DFT results

With DFT-r2SCAN, we obtain for amorphous Co49Fe40Hf11 (remark: a learned potential made the glass; this method failed its lab check) a κph at 300 K of 0.73 W/m-K.
Calculations on amorphous Co77Ta12B11 with DFT-r2SCAN (remark: a learned potential made the glass; this method failed its lab check) yield a κph at 300 K of 0.77 W/m-K.
With DFT-r2SCAN, we obtain for amorphous Fe67B25Hf8 (remark: a learned potential made the glass; this method failed its lab check) a κph at 300 K of 0.71 W/m-K.
With DFT-r2SCAN, we obtain for amorphous Co86B14 (remark: a learned potential made the glass; this method failed its lab check) a κph at 300 K of 0.99 W/m-K.